DFT results

Formula	Space group	Theory	Elastic constant C33 [GPa]	Elastic constant C44 [GPa]	Poisson's ratio (Hill average)	Longitudinal speed of sound in a polycrystal [km/s]	Transverse speed of sound in a polycrystal [km/s]	Elastic Debye temperature [K]
yttrium scandium gallium nitride (YScGa2N4)	P4/mmm	HSE	348.8	153.2	0.215	7.994	4.814	703.0
V-Co compound V2Co	I4/mcm	r²SCAN	390.2	73.61	0.366	6.551	3.008	436.0